{"formula": "Cu3ZnAlSnO6", "sg": "C2", "xc": "r²SCAN", "unit cell volume (Z = 2) [Å³]": 276.0}
{"formula": "ZrRuOsAl", "sg": "F-43m", "xc": "HSE", "unit cell volume (16 atoms) [Å³]": 244.8, "volume per atom [Å³]": 15.30}
{"formula": "Ba2BiI", "sg": "R-3m", "xc": "r²SCAN+rVV10", "unit cell volume (hexagonal axes, 12 atoms) [Å³]": 553.0}
{"formula": "Ni6Sb2O11", "sg": "P-1, #2", "xc": "r²SCAN+U", "unit cell volume [Å³]": 208.8, "number of atoms in the cell": 19, "volume per atom [Å³]": 10.99}
{"formula": "BiS2", "sg": "C2/m", "xc": "MACE-MPA-0+D3(BJ) (machine-learned potential)", "unit cell volume (24 atoms) [Å³]": 554.9, "volume per atom [Å³]": 23.12}
{"formula": "K6ThB48", "sg": "Pm-3m", "xc": "r²SCAN", "unit cell volume (55 atoms) [Å³]": 586.9, "volume per atom [Å³]": 10.67}
{"formula": "ordered GeSe0.5S0.5", "sg": "P3m1, #156", "xc": "rev-vdW-DF2", "unit cell volume (4 atoms) [Å³]": 99.36, "volume per atom [Å³]": 24.84}
{"formula": "ordered In0.75Ga0.25As", "sg": "Pm-3m, #221", "xc": "r²SCAN", "unit cell volume [Å³]": 176.4, "number of atoms in the cell": 8}
{"formula": "VSi2", "sg": "Fddd", "xc": "SevenNet-l3i5 (machine-learned potential)", "unit cell volume [Å³]": 305.9, "number of atoms in the cell": 24, "volume per atom [Å³]": 12.74}
{"formula": "K3Ag3Bi2", "sg": "R-3m, #166", "xc": "MACE-MPA-0 (machine-learned potential)", "unit cell volume (hexagonal axes) [Å³]": 795.1, "number of atoms in the cell": 24}
{"formula": "SrCaRh3Mg", "sg": "R3m, #160", "xc": "r²SCAN", "unit cell volume (hexagonal axes) [Å³]": 347.2, "number of formula units Z": 3}
{"formula": "BaTeF6", "sg": "C2/m, #12", "xc": "r²SCAN", "unit cell volume (16 atoms) [Å³]": 406.7}